NaCuMnSe2 [Cm], neutral Se-on-Cu antisite, 30-atom cell, from the pure elements by HSE06 (remark: doubtful: it includes the strain energy of another functional's geometry) -> formation enthalpy 3.2 eV
triclinic SSb6Se3Te5 [#1], neutral selenium vacancy (site 2 of 3), pure-element reservoirs, 30-atom supercell by TM (remark: doubtful: it includes the strain energy of another functional's geometry) -> formation enthalpy 1.4 eV
tetragonal CrMoPt14 [#123], neutral platinum vacancy (site 4 of 5), pure-element reservoirs, 32-atom supercell by r²SCAN -> formation enthalpy 1.1 eV
monoclinic Co12MoNbTa2 [#5], neutral tantalum vacancy, pure-element reservoirs, 32-atom supercell by HSE06 (remark: doubtful: it includes the strain energy of another functional's geometry) -> formation enthalpy -5.9 eV
cubic GaTi3 [#223], neutral titanium vacancy, in the titanium-rich limit, using a cell of 32 atoms by PET-OMat-S (machine-learned potential) -> formation enthalpy 1.9 eV
tetragonal B2Fe5SiW2 [#127], neutral boron vacancy, at the B-rich extreme by r²SCAN -> formation enthalpy 1.9 eV
AuCu3Sn2Bi2 [P3m1], neutral Au-on-Cu antisite (next to 1 Au, 1 Cu and 6 Sn), 32-atom cell, from the pure elements by SOGGA (remark: doubtful: it includes the strain energy of another functional's geometry) -> formation enthalpy -0.4 eV
Sn3Ge2 [C2], neutral Sn vacancy (site 6 of 6), 30-atom cell, Ge-rich by mBEEF (remark: doubtful: it includes the strain energy of another functional's geometry) -> formation enthalpy 2.4 eV
Hf6PdGa2 [P-62m], neutral Ga vacancy, 27-atom cell, from the pure elements by BLYP (remark: doubtful: it includes the strain energy of another functional's geometry) -> formation enthalpy 2.3 eV
trigonal GeSb4Te7, neutral tellurium vacancy, 2c site (0, 0, 0.22), under Te-rich conditions by r2SCAN+rVV10 -> formation enthalpy 1.5 eV
trigonal SiSn2Sr6 [#157], neutral strontium vacancy (11-fold site), pure-element reservoirs, 27-atom supercell by LDA (remark: doubtful: it includes the strain energy of another functional's geometry) -> formation enthalpy 2.0 eV
In5Al3P3As5 [Pm], neutral As-on-P antisite (next to 3 Al and 1 In), 32-atom cell, from the pure elements by PBEsol -> formation enthalpy 0.1 eV
tetragonal AgInTe4Zn2 [#121], neutral zinc vacancy, at the Zn-rich extreme by r2SCAN+rVV10 -> formation enthalpy 2.1 eV
trigonal SSeZr [#156], neutral sulfur on the selenium site (site 1 of 4), pure-element reservoirs, 36-atom supercell by PET-OMat-S+D3(BJ) (machine-learned potential) -> formation enthalpy -0.5 eV
tetragonal CuLa2LiO2S2 [#115], neutral copper vacancy, pure-element reservoirs, 32-atom supercell by PBEsol -> formation enthalpy 1.0 eV
rhombohedral Al2C2NTi5 [#166], neutral oxygen at an interstitial site, pure-element reservoirs, 40-atom supercell by OFR2 (remark: doubtful: it includes the strain energy of another functional's geometry) -> formation enthalpy -3.7 eV
orthorhombic InN3Sc2 [#47], neutral interstitial nitrogen, pure-element reservoirs, 24-atom supercell by r²SCAN -> formation enthalpy 3.4 eV
monoclinic O4TaW [#8], neutral tungsten vacancy, pure-element reservoirs, 36-atom supercell by r2SCAN+D3(BJ) -> formation enthalpy 4.0 eV
trigonal Hf3ScZn8 [#156], neutral zinc vacancy (site 2 of 4), pure-element reservoirs, 36-atom supercell by SevenNet-l3i5 (machine-learned potential) -> formation enthalpy 1.6 eV
trigonal LaNO2Sc2 [#164], neutral carbon at an interstitial site, pure-element reservoirs, 54-atom supercell by OFR2 (remark: doubtful: it includes the strain energy of another functional's geometry) -> formation enthalpy 3.8 eV
orthorhombic CaP4Sr2 [#43], neutral calcium vacancy, at the Ca-rich extreme by r2SCAN+rVV10 -> formation enthalpy 4.7 eV
rhombohedral CGaTi2 [#166], neutral interstitial carbon, pure-element reservoirs, 64-atom supercell by HSE06 (remark: doubtful: it includes the strain energy of another functional's geometry) -> formation enthalpy 1.6 eV
TaNb14Sb [P4/mmm], neutral Nb vacancy (site 5 of 5), 32-atom cell, from the pure elements by PBEsol -> formation enthalpy 2.7 eV
hexagonal BiC2ZnZr4 [#187], neutral carbon vacancy, pure-element reservoirs, 32-atom supercell by r²SCAN -> formation enthalpy 3.0 eV